DFT results

PBEsol+DMFT run on CsGdMnSe3 (Cmcm, orthorhombic), substitutional Sb on the Se site (next to 2 Mn), 1 in 18 (remark: not the ground state) finished: long-time d-shell moment in the paramagnet (maximum over sites) = 4.713 μ_B, largest instantaneous d-shell magnetic moment = 4.745 μ_B
PBEsol+DMFT run on Rh5Co (P4/mmm, tetragonal), -3% uniaxial strain along [001] finished: long-time d-shell moment in the paramagnet (maximum over sites) = 0.940 μ_B, largest instantaneous d-shell magnetic moment = 1.726 μ_B, quasiparticle mass renormalization = 1.686
PBEsol+DMFT run on ScFe2Ga4 (I4/mmm, tetragonal), at 8 GPa finished: long-time d-shell moment in the paramagnet (maximum over sites) = 1.140 μ_B, largest instantaneous d-shell magnetic moment = 2.002 μ_B, quasiparticle mass renormalization = 2.806
PBEsol+DMFT run on MgMnC2O6 (R-3, rhombohedral) finished: long-time d-shell moment in the paramagnet (maximum over sites) = 4.873 μ_B, largest instantaneous d-shell magnetic moment = 4.886 μ_B
PBEsol+DMFT run on CoPdNi3(010) surface (Cm, monoclinic), 3.8 Å film finished: long-time d-shell moment in the paramagnet (maximum over sites) = 1.817 μ_B, largest instantaneous d-shell magnetic moment = 1.957 μ_B
PBEsol+DMFT run on NbCo3Si2 (P4/mmm, tetragonal), on the lattice of NbCo3Ge2 finished: long-time d-shell moment in the paramagnet (maximum over sites) = 0.274 μ_B, largest instantaneous d-shell magnetic moment = 1.738 μ_B, quasiparticle mass renormalization = 1.501
PBEsol+DMFT run on Ru3Si (P4/mmm, tetragonal) finished: long-time d-shell moment in the paramagnet (maximum over sites) = 0.158 μ_B, largest instantaneous d-shell magnetic moment = 1.615 μ_B, quasiparticle mass renormalization = 1.199
PBEsol+DMFT run on Pd9Ni2Au (P4/mmm, tetragonal), at 6 GPa finished: long-time d-shell moment in the paramagnet (maximum over sites) = 0.811 μ_B, largest instantaneous d-shell magnetic moment = 1.053 μ_B